Simulation summary

At the r2SCAN+U level, KNiGa2(PO4)3·2H2O [C2/c, no. 15] shows an energy above hull of 0.0 meV/atom and a density of 3.28 g/cm³. In the lab, KNiGa2(PO4)3(H2O)2 (monoclinic) shows a density of 3.286 g/cm³ (150 K, calculated from X-ray cell).
At the r2SCAN+rVV10 level, TeS [P1, no. 1] shows an energy above hull of 38 meV/atom, a cohesive energy of 2.75 eV/atom, a density of 4.64 g/cm³ and a formation energy with spin-orbit coupling of 0.039 eV/atom.
At the r2SCAN level, Y5ScAl3 [P-62m] shows an energy above hull of 22 meV/atom, a cohesive energy of 4.25 eV/atom and a density of 4.08 g/cm³.
According to r2SCAN+U+rVV10, CrSiF6·4H2O [P2_1/c, no. 14] has an energy above hull of 9 meV/atom and a density of 2.50 g/cm³.
According to r2SCAN+rVV10, CsK2BSe3 [Pmmn, no. 59] has an energy above hull of 53 meV/atom, a cohesive energy of 3.48 eV/atom and a density of 3.14 g/cm³.
At the r2SCAN+U level, Hg2PdNpO6 [C2/m, no. 12] shows an energy above hull of 61 meV/atom and a density of 10.04 g/cm³.
According to r2SCAN, Ti2CoRhBi2 [Pm, no. 6] has an energy above hull of 10 meV/atom, a cohesive energy of 4.44 eV/atom, a density of 9.82 g/cm³ and a formation energy with spin-orbit coupling of -0.379 eV/atom.
According to r2SCAN+rVV10, LaGaTe2 [R-3m] has an energy above hull of 156 meV/atom, a cohesive energy of 4.19 eV/atom, a density of 5.68 g/cm³ and a formation energy with spin-orbit coupling of -1.120 eV/atom.
At the r2SCAN level, Ca5Ta4O15 [P-3c1, no. 165] shows an energy above hull of 3 meV/atom, a cohesive energy of 6.87 eV/atom, a density of 6.49 g/cm³ and a formation energy with spin-orbit coupling of -3.327 eV/atom.
At the r2SCAN level, TlBH4 [Imm2] shows an energy above hull of 11 meV/atom, a cohesive energy of 3.01 eV/atom, a density of 4.68 g/cm³ and a formation energy with spin-orbit coupling of -0.045 eV/atom.
At the r2SCAN+U level, NiRhTaO6 [P4_2nm, no. 102] shows an energy above hull of 77 meV/atom, a density of 7.50 g/cm³ and a formation energy with spin-orbit coupling of -1.810 eV/atom.
According to r2SCAN+rVV10, CsSmSiS4 [P212121] (remark: 4f levels left out) has an energy above hull of 0.0 meV/atom and a density of 3.87 g/cm³. In experiments on CsSmSiS4 (orthorhombic), the density is 3.814 g/cm³ (single crystal, X-ray density).
According to r2SCAN+rVV10, Cs3CdCl5 [I4/mcm] has an energy above hull of 28 meV/atom, a cohesive energy of 3.19 eV/atom and a density of 3.69 g/cm³.
At the r2SCAN+rVV10 level, Cs3Sm2TbS6 [C2/m, no. 12] (remark: 4f levels left out) shows an energy above hull of 4 meV/atom and a density of 4.92 g/cm³.
According to r2SCAN+rVV10, K4Sm3BiS8 [R-3m] (remark: 4f levels left out) has an energy above hull of 0.0 meV/atom, a density of 4.18 g/cm³ and a formation energy with spin-orbit coupling of -1.849 eV/atom.
At the r2SCAN+rVV10 level, FrPH [P1, no. 1] shows an energy above hull of 4 meV/atom, a density of 4.30 g/cm³ and a formation energy with spin-orbit coupling of -0.397 eV/atom.
At the r2SCAN+rVV10 level, Rb2AgH3 [Fmmm, no. 69] shows an energy above hull of 57 meV/atom, a cohesive energy of 2.10 eV/atom and a density of 3.03 g/cm³.
According to r2SCAN, K2Pu2O7 [C2/c, no. 15] has an energy above hull of 40 meV/atom, a cohesive energy of 5.15 eV/atom, a density of 6.22 g/cm³ and a formation energy with spin-orbit coupling of -2.682 eV/atom.
At the r2SCAN+rVV10 level, BaSr2ThSe7 [Imm2, no. 44] shows an energy above hull of 43 meV/atom, a cohesive energy of 4.71 eV/atom, a density of 5.53 g/cm³ and a formation energy with spin-orbit coupling of -1.855 eV/atom.
At the r2SCAN+U level, CoP3O9 [P212121] shows an energy above hull of 9 meV/atom and a density of 3.28 g/cm³.
According to r2SCAN+U, CaNiF5 [C2/c] has an energy above hull of 0.0 meV/atom and a density of 3.37 g/cm³.
According to r2SCAN+rVV10, C12H9ClN2O4 [P-1, no. 2] has an energy above hull of 531 meV/atom, a cohesive energy of 4.89 eV/atom and a density of 1.68 g/cm³.
At the r2SCAN+U level, RbCe(SO4)2·H2O [P2_1/c, no. 14] shows an energy above hull of 0.0 meV/atom and a density of 3.55 g/cm³.
According to r2SCAN, K4Sc3GaO8 [R-3m] has an energy above hull of 65 meV/atom, a cohesive energy of 5.28 eV/atom and a density of 3.82 g/cm³.
According to r2SCAN, KGdF4 [Pnma, no. 62] has an energy above hull of 0.0 meV/atom, a cohesive energy of 5.37 eV/atom and a density of 5.25 g/cm³.
According to r2SCAN+U+rVV10, Ni5(TeO3)4Br2 [C2/c] has an energy above hull of 5 meV/atom, a density of 5.48 g/cm³ and a formation energy with spin-orbit coupling of -1.130 eV/atom.
According to r2SCAN+rVV10, K3ErBi2S6 [C2/m, no. 12] (remark: 4f levels left out) has an energy above hull of 0.0 meV/atom, a density of 4.73 g/cm³ and a formation energy with spin-orbit coupling of -1.321 eV/atom.
At the r2SCAN level, MgAl2Si6O16 [P1, no. 1] shows an energy above hull of 70 meV/atom, a cohesive energy of 6.31 eV/atom and a density of 2.43 g/cm³.
At the r2SCAN+rVV10 level, C6H10AuCl [P4_1, no. 76] shows an energy above hull of 158 meV/atom, a cohesive energy of 4.23 eV/atom, a density of 2.78 g/cm³ and a formation energy with spin-orbit coupling of -0.071 eV/atom.
According to r2SCAN, SrGaTaO5 [C2/c] has an energy above hull of 0.0 meV/atom, a cohesive energy of 6.30 eV/atom, a density of 6.36 g/cm³ and a formation energy with spin-orbit coupling of -2.946 eV/atom.
According to r2SCAN+U, Sr2NdCu2GaO7 [Ima2] (remark: 4f levels left out) has an energy above hull of 0.0 meV/atom, a density of 6.02 g/cm³ and a net moment without 4f moments of 0.00 μB per formula unit.
According to r2SCAN, Sr2AgPuO6 [C2/m] has an energy above hull of 26 meV/atom, a cohesive energy of 5.15 eV/atom, a density of 6.88 g/cm³ and a formation energy with spin-orbit coupling of -2.539 eV/atom.